First-principles data

crystal	space group	theory	result
KCaInCl6	P-31c	r2SCAN+rVV10	mean Bader effective charge Q_B of K 0.88 e; mean Bader effective charge Q_B of Ca 1.60 e; mean Bader effective charge Q_B of In 1.76 e; mean Bader effective charge Q_B of Cl -0.71 e
Cu5Cr2O2(PO4)4	C2/m	r2SCAN+U	mean Bader effective charge Q_B of Cu 1.30 e; mean Bader effective charge Q_B of Cr 1.96 e; mean Bader effective charge Q_B of P 3.89 e; mean Bader effective charge Q_B of O -1.44 e
HfTi3Ru4	Pmmm	DFT (r2SCAN)	mean Bader effective charge Q_B of Hf 1.54 e; mean Bader effective charge Q_B of Ti 1.45 e; mean Bader effective charge Q_B of Ru -1.48 e
C14H12Cl2N2O	P-1	r2SCAN+rVV10	mean Bader effective charge Q_B of C 0.24 e; mean Bader effective charge Q_B of H 0.07 e; mean Bader effective charge Q_B of O -1.22 e; mean Bader effective charge Q_B of N -1.29 e; mean Bader effective charge Q_B of Cl -0.25 e
Ni4Rh7Ir	P-1	DFT (r2SCAN)	mean Bader effective charge Q_B of Ni 0.22 e; mean Bader effective charge Q_B of Rh -0.09 e; mean Bader effective charge Q_B of Ir -0.23 e
Rb2AgAlSb2	Ibam	r2SCAN+rVV10	mean Bader effective charge Q_B of Rb 0.72 e; mean Bader effective charge Q_B of Ag -0.06 e; mean Bader effective charge Q_B of Al 1.65 e; mean Bader effective charge Q_B of Sb -1.52 e
LiSrGaN2	C2/m	DFT (r2SCAN)	mean Bader effective charge Q_B of Li 0.86 e; mean Bader effective charge Q_B of Sr 1.46 e; mean Bader effective charge Q_B of Ga 1.44 e; mean Bader effective charge Q_B of N -1.88 e
HfZr5Co6	Immm	DFT (r2SCAN)	mean Bader effective charge Q_B of Hf 1.33 e; mean Bader effective charge Q_B of Zr 1.36 e; mean Bader effective charge Q_B of Co -1.36 e
CaLa2Au2	P4/mbm	DFT (r2SCAN)	mean Bader effective charge Q_B of La 1.32 e; mean Bader effective charge Q_B of Au -1.81 e
Rb3MnSc3S8	R-3m	r2SCAN+rVV10	mean Bader effective charge Q_B of Rb 0.81 e; mean Bader effective charge Q_B of Mn 1.39 e; mean Bader effective charge Q_B of Sc 1.88 e; mean Bader effective charge Q_B of S -1.18 e
Cu15Si4-type Li15Ge4	-	DFT (r2SCAN)	mean Bader effective charge Q_B of Li 0.84 e; mean Bader effective charge Q_B of Ge -3.16 e
K6YbBr8	Fm-3m	r2SCAN+rVV10	mean Bader effective charge Q_B of K 0.84 e; mean Bader effective charge Q_B of Yb 1.54 e; mean Bader effective charge Q_B of Br -0.82 e
LiV3O(PO4)3	P21/m	r2SCAN+U	mean Bader effective charge Q_B of Li 0.93 e; mean Bader effective charge Q_B of V 2.12 e; mean Bader effective charge Q_B of P 3.89 e; mean Bader effective charge Q_B of O -1.46 e
TlZnScF6	Imma	DFT (r2SCAN)	mean Bader effective charge Q_B of Tl 0.90 e; mean Bader effective charge Q_B of Zn 1.54 e; mean Bader effective charge Q_B of Sc 2.25 e; mean Bader effective charge Q_B of F -0.78 e
TaVCo2Sn2	Pm	DFT (r2SCAN)	mean Bader effective charge Q_B of Ta 1.20 e; mean Bader effective charge Q_B of V 1.05 e; mean Bader effective charge Q_B of Co -1.07 e; mean Bader effective charge Q_B of Sn -0.05 e
Mn2FeGeC	C2/m	DFT (r2SCAN)	mean Bader effective charge Q_B of Mn 0.82 e; mean Bader effective charge Q_B of Fe 0.58 e; mean Bader effective charge Q_B of Ge -0.63 e; mean Bader effective charge Q_B of C -1.59 e
WP4O12	C2/c	r2SCAN+U	mean Bader effective charge Q_B of W 2.68 e; mean Bader effective charge Q_B of P 3.87 e; mean Bader effective charge Q_B of O -1.51 e
YRh4Zn3	P4/mmm	DFT (r2SCAN)	mean Bader effective charge Q_B of Y 1.61 e; mean Bader effective charge Q_B of Rh -0.67 e; mean Bader effective charge Q_B of Zn 0.35 e
BaCaSn4	F-43m	DFT (r2SCAN)	mean Bader effective charge Q_B of Ba 1.12 e; mean Bader effective charge Q_B of Ca 1.36 e; mean Bader effective charge Q_B of Sn -0.62 e
Ba3Pt4Zn2In2	P-3m1	DFT (r2SCAN)	mean Bader effective charge Q_B of Ba 1.29 e; mean Bader effective charge Q_B of Pt -1.33 e; mean Bader effective charge Q_B of Zn 0.09 e; mean Bader effective charge Q_B of In 0.64 e
Pd3Pt4Zn2	C2/m	DFT (r2SCAN)	mean Bader effective charge Q_B of Pd -0.10 e; mean Bader effective charge Q_B of Pt -0.23 e; mean Bader effective charge Q_B of Zn 0.61 e
LaSnGe	Cmcm	DFT (r2SCAN)	mean Bader effective charge Q_B of La 1.40 e; mean Bader effective charge Q_B of Sn -0.45 e; mean Bader effective charge Q_B of Ge -0.96 e
C22H32NiO4P2S4	P-1	r2SCAN+rVV10	mean Bader effective charge Q_B of Ni 0.59 e; mean Bader effective charge Q_B of H 0.04 e; mean Bader effective charge Q_B of C 0.05 e; mean Bader effective charge Q_B of P 2.62 e; mean Bader effective charge Q_B of O -1.25 e; mean Bader effective charge Q_B of S -0.81 e
LaPd4In6	I-42m	DFT (r2SCAN)	mean Bader effective charge Q_B of La 1.50 e; mean Bader effective charge Q_B of Pd -0.86 e; mean Bader effective charge Q_B of In 0.32 e